[r2SCAN] LiBaF3 [Pm-3m], temperature: 300: τ_4ph⁻¹/τ_tot⁻¹ for heat-carrying modes (r2SCAN-BTE, T = 300 K) = 11 %, r2SCAN BTE mean free path Λ50 at 50% thermal conductivity accumulation at 300 K = 5.3 nm
[r²SCAN+rVV10] LaThN2Br [P2/m]: τ_4ph⁻¹/τ_tot⁻¹ for heat-carrying modes (r2SCAN-BTE, T = 300 K) = 9 %, r2SCAN-BTE phonon thermal conductivity at 300 K, maximised over all directions = 10.65 W/(m K)
[r²SCAN+rVV10] RaI2 [Fm-3m], temperature: 300: τ_4ph⁻¹/τ_tot⁻¹ for heat-carrying modes (r2SCAN-BTE, T = 300 K) = 14 %, r2SCAN BTE mean free path Λ50 at 50% thermal conductivity accumulation at 300 K = 10.7 nm